First-principles data

r²SCAN gives Li3WRh4 (I4/mmm, no. 139) a nearest neighbours (Li–Rh) of 2.51 Å and a nearest neighbours (W–Rh) of 2.57 Å.

r²SCAN+rVV10 predicts that CsRbTeSe (P3m1, no. 156) has a nearest neighbours (Te–Se) of 2.61 Å, a nearest neighbours (Rb–Se) of 3.49 Å and a nearest neighbours (Cs–Se) of 3.70 Å.

r²SCAN gives Y4NiSn8 (Pmm2, no. 25) a nearest neighbours (Ni–Sn) of 2.45 Å, a nearest neighbours (Sn–Sn) of 2.91 Å and a nearest neighbours (Y–Sn) of 3.15 Å.

r²SCAN+U predicts that CoSnO3 (cobalt metastannate) (R-3, no. 148) has a nearest neighbours (Sn–O) of 2.04 Å and a nearest neighbours (Co–O) of 2.06 Å.